SrPd2Bi2 (space group P4/nmm) was studied in r2SCAN+rVV10, where its interband ε2 (3 eV) equals 8.7 and its interband ε2 (5 eV) equals 7.4.
Within r²SCAN, tetragonal YAuGa3 (space group I-4m2) is found to have a calculated band gap of 0.00 eV.